{"compound": "Al2Si2O7", "space_group": "P-1", "method": "r²SCAN", "cell volume (Z = 2) [Å³]": 180.8, "volume per atom [Å³]": 8.220}
{"compound": "InPS3", "space_group": "Immm", "method": "HSE06", "cell volume [Å³]": 519.2, "number of atoms in the cell": 20}